{"formula": "Ga3Ag3SiSe8", "sg": "P-4", "xc": "r2SCAN+rVV10", "nearest-neighbour bond length d(Si–Se) [angstrom]": 2.29, "nearest-neighbour bond length d(Ga–Se) [angstrom]": 2.41, "nearest-neighbour bond length d(Ag–Se) [angstrom]": 2.63}
{"formula": "PdMn2Zr3", "sg": "P4/mmm", "xc": "DFT (r2SCAN)", "nearest-neighbour bond length d(Zr–Mn) [angstrom]": 2.90, "nearest-neighbour bond length d(Zr–Pd) [angstrom]": 2.90}
{"formula": "TiO2(B)", "xc": "DFT (r2SCAN)", "nearest-neighbour bond length d(Ti–O) [angstrom]": 1.76}
{"formula": "Ca6In2ON", "sg": "Fm-3m", "xc": "DFT (r2SCAN)", "nearest-neighbour bond length d(Ca–N) [angstrom]": 2.42, "nearest-neighbour bond length d(Ca–O) [angstrom]": 2.47, "nearest-neighbour bond length d(Ca–In) [angstrom]": 3.46}
{"formula": "Hf6N5", "sg": "C2/m", "xc": "DFT (r2SCAN)", "nearest-neighbour bond length d(Hf–N) [angstrom]": 2.22}
{"formula": "ScK2F5", "sg": "C2/m", "xc": "DFT (r2SCAN)", "nearest-neighbour bond length d(Sc–F) [angstrom]": 1.97, "nearest-neighbour bond length d(K–F) [angstrom]": 2.59}
{"formula": "CuAu2Zn4", "sg": "R-3m", "xc": "DFT (r2SCAN)", "nearest-neighbour bond length d(Au–Zn) [angstrom]": 2.58, "nearest-neighbour bond length d(Cu–Zn) [angstrom]": 2.62}
{"formula": "Co7Fe", "sg": "Fm-3m", "xc": "DFT (r2SCAN)", "smallest cobalt–cobalt separation d_min [angstrom]": 2.49, "nearest-neighbour bond length d(Fe–Co) [angstrom]": 2.49}
{"formula": "NbNiMg30O32", "sg": "P4/mmm", "xc": "r2SCAN+U", "nearest-neighbour bond length d(Mg–O) [angstrom]": 2.00, "nearest-neighbour bond length d(Ni–O) [angstrom]": 2.11, "nearest-neighbour bond length d(Nb–O) [angstrom]": 2.22}
{"formula": "RbIrF5", "sg": "C2/c", "xc": "DFT (r2SCAN)", "nearest-neighbour bond length d(Ir–F) [angstrom]": 1.92, "nearest-neighbour bond length d(Rb–F) [angstrom]": 2.85}
{"formula": "CuAsBrCl6", "sg": "P1", "xc": "r2SCAN+U+rVV10", "nearest-neighbour bond length d(As–Cl) [angstrom]": 2.17, "nearest-neighbour bond length d(Cu–Cl) [angstrom]": 2.24, "nearest-neighbour bond length d(Br–Cl) [angstrom]": 2.35}
{"formula": "Ir3V2Nb", "sg": "P4/mmm", "xc": "DFT (r2SCAN)", "nearest-neighbour bond length d(V–Ir) [angstrom]": 2.61, "smallest niobium–niobium separation d_min [angstrom]": 2.80}
{"formula": "double perovskite ReSr2LiO6", "sg": "Fm-3m", "xc": "DFT (r2SCAN)", "nearest-neighbour bond length d(Re–O) [angstrom]": 1.87, "nearest-neighbour bond length d(Li–O) [angstrom]": 2.05, "nearest-neighbour bond length d(Sr–O) [angstrom]": 2.78}
{"formula": "YNiF6", "sg": "P-1", "xc": "r2SCAN+U", "nearest-neighbour bond length d(Ni–F) [angstrom]": 1.78, "nearest-neighbour bond length d(Y–F) [angstrom]": 2.16}
{"formula": "MnZr5Sb2", "sg": "I4/mcm", "xc": "DFT (r2SCAN)", "smallest manganese–manganese separation d_min [angstrom]": 2.76, "smallest zirconium–zirconium separation d_min [angstrom]": 2.76, "nearest-neighbour bond length d(Zr–Mn) [angstrom]": 2.87, "nearest-neighbour bond length d(Zr–Sb) [angstrom]": 2.92}
{"formula": "SnAuCe", "sg": "P6_3/mmc", "xc": "DFT (r2SCAN)", "nearest-neighbour bond length d(Au–Sn) [angstrom]": 2.72, "nearest-neighbour bond length d(Ce–Au) [angstrom]": 3.39}
{"formula": "Rb3KRe2O9", "sg": "P63/mmc", "xc": "DFT (r2SCAN)", "nearest-neighbour bond length d(Re–O) [angstrom]": 1.76, "nearest-neighbour bond length d(K–O) [angstrom]": 2.63, "nearest-neighbour bond length d(Rb–O) [angstrom]": 2.94}
{"formula": "UO5As", "sg": "C2/c", "xc": "r2SCAN+U", "nearest-neighbour bond length d(As–O) [angstrom]": 1.68, "nearest-neighbour bond length d(U–O) [angstrom]": 2.07}
{"formula": "Cu2RhO6Se", "sg": "C2/c", "xc": "DFT (r2SCAN)", "nearest-neighbour bond length d(Se–O) [angstrom]": 1.71, "nearest-neighbour bond length d(Cu–O) [angstrom]": 1.89, "nearest-neighbour bond length d(Rh–O) [angstrom]": 1.98}
{"formula": "Y3RhPt2InGe2", "sg": "Amm2", "xc": "DFT (r2SCAN)", "nearest-neighbour bond length d(Rh–Ge) [angstrom]": 2.60, "nearest-neighbour bond length d(Pt–Ge) [angstrom]": 2.78, "nearest-neighbour bond length d(Rh–In) [angstrom]": 2.79, "nearest-neighbour bond length d(Y–Rh) [angstrom]": 2.82, "nearest-neighbour bond length d(Y–Pt) [angstrom]": 2.88}
{"formula": "YAgAu", "sg": "P4/nmm", "xc": "DFT (r2SCAN)", "smallest silver–silver separation d_min [angstrom]": 2.97, "nearest-neighbour bond length d(Y–Au) [angstrom]": 2.97}
{"formula": "VMgP2O7", "sg": "P-1", "xc": "r2SCAN+U", "nearest-neighbour bond length d(P–O) [angstrom]": 1.52, "nearest-neighbour bond length d(Mg–O) [angstrom]": 2.06, "nearest-neighbour bond length d(V–O) [angstrom]": 2.10}
{"formula": "Zn(BH4)2", "sg": "I4122", "xc": "DFT (r2SCAN)", "nearest-neighbour bond length d(B–H) [angstrom]": 1.21, "nearest-neighbour bond length d(Zn–H) [angstrom]": 1.85}
{"formula": "rock-salt AgCl", "xc": "DFT (r2SCAN)", "nearest-neighbour bond length d(Ag–Cl) [angstrom]": 2.77}
{"formula": "ZnTe", "sg": "P-3m1", "xc": "r2SCAN+rVV10", "nearest-neighbour bond length d(Zn–Te) [angstrom]": 2.64}
{"formula": "SnP2O6", "sg": "C2/c", "xc": "DFT (r2SCAN)", "nearest-neighbour bond length d(P–O) [angstrom]": 1.48, "nearest-neighbour bond length d(Sn–O) [angstrom]": 2.14}
{"formula": "AgYBaS3", "sg": "P2_1/m", "xc": "r2SCAN+rVV10", "nearest-neighbour bond length d(Ag–S) [angstrom]": 2.52, "nearest-neighbour bond length d(Y–S) [angstrom]": 2.74, "nearest-neighbour bond length d(Ba–S) [angstrom]": 3.16}
{"formula": "Hg2UCl5", "sg": "I4/mmm", "xc": "r2SCAN+rVV10", "nearest-neighbour bond length d(U–Cl) [angstrom]": 2.52, "smallest mercury–mercury separation d_min [angstrom]": 2.73}
{"formula": "K3TeI7", "sg": "Cm", "xc": "r2SCAN+rVV10", "nearest-neighbour bond length d(Te–I) [angstrom]": 2.88, "nearest-neighbour bond length d(K–I) [angstrom]": 3.38}
{"formula": "FeCu2Li3O6", "sg": "C2/m", "xc": "r2SCAN+U", "nearest-neighbour bond length d(Cu–O) [angstrom]": 1.98, "nearest-neighbour bond length d(Fe–O) [angstrom]": 2.02, "nearest-neighbour bond length d(Li–O) [angstrom]": 2.05}
{"formula": "C16H16CuN4O8", "sg": "P-1", "xc": "r2SCAN+rVV10", "nearest-neighbour bond length d(H–O) [angstrom]": 0.97, "nearest-neighbour bond length d(N–H) [angstrom]": 1.01, "nearest-neighbour bond length d(H–C) [angstrom]": 1.08, "nearest-neighbour bond length d(C–O) [angstrom]": 1.25, "nearest-neighbour bond length d(N–C) [angstrom]": 1.32, "nearest-neighbour bond length d(N–Cu) [angstrom]": 1.96}
{"formula": "PtIr3V2", "sg": "Cmmm", "xc": "DFT (r2SCAN)", "nearest-neighbour bond length d(V–Ir) [angstrom]": 2.68, "nearest-neighbour bond length d(Ir–Pt) [angstrom]": 2.69}